Calculated properties

V2RuC in R-3m | r²SCAN | maximum ρλ over the transport axes: 14.4 ×10⁻¹⁶ Ω m²
monoclinic NaMnVSe₃ in P2₁/m, no. 11 | r²SCAN | effective hole mass parallel to b: 0.30 m0 | effective hole mass m_h parallel to [101]: 37 m0
monoclinic HgTl₂PbCl₄ in C2/m, no. 12 | r2SCAN+SOC (remark: doubtful: it includes the strain energy of another functional's geometry) | formation energy: -1.00 eV atom⁻¹
tetragonal ordered ZrCuGe₀.₅Si₀.₅P in P4̄m2, no. 115 | r²SCAN | 4d orbital population per Zr atom (occupied states): 3.2 | barycentre of the filled part of the Zr 4d band referenced to the Fermi energy: -3.24 eV | 3d orbital population per Cu atom (occupied states): 9.7 | barycentre of the filled part of the Cu 3d band referenced to the Fermi energy: -4.06 eV | 4s orbital population per Ge atom (occupied states): 1.3 | barycentre of the filled part of the Ge 4s band referenced to the Fermi energy: -9.31 eV
Sr2Zn4GaSi3 in P-4m2 | r²SCAN | real part ε_1 of the complex permittivity for 633 nm light: 11 | optical dielectric constant (imaginary part, 633 nm): 17
Na5BiTe4 in Immm | r2SCAN shifted to the HSE06 gap+SOC | calculated E_onset − E_g: 0.39 eV | direct absorption edge (α = 10 μm⁻¹): 1.77 eV | α at 589 nm (direct transitions only): 33 per μm | η_max of an ideal 0.5 μm thick solar cell (direct transitions only): 21.8 %
CrFeIrPt in Pmm2, 1 + 1 superlattice | GGA-PBEsol (remark: not the ground state; doubtful) | mean atomic volume: 12.8 A^3/atom
tetragonal MgInAlTe₄ in I4̄, no. 82, 300 K | r2SCAN+rVV10 | ω at 50% κ_ph accumulation: 29 cm⁻¹ | ω at 90% κ_ph accumulation: 67 cm⁻¹
tetragonal AgCu₂BiSe₄ in I4̄2m, no. 121 | DFT-LDA | formation energy: -0.09 eV atom⁻¹
triclinic KPuH₂Br₈ in P1̄, no. 2 | r2SCAN+rVV10 | size of the H NMR quadrupolar coupling C_Q: 0.113 MHz | highest H NQR frequency: 0.085 MHz
MgZn4S4Te in R3m | MACE-MPA-0 (machine-learned potential) | lowest zone-center optical phonon frequency (negative if imaginary): 31.96 cm⁻¹
AlAs(001)/Ru interface | r2SCAN with HSE06 band edges (remark: this method failed a lab check: a barrier's change between two contacts on one III–V crystal; this method failed a lab check: a barrier's change between two nitrides or other such compounds on Si or Ge) | n-SBH: 0.73 eV | p-SBH: 1.26 eV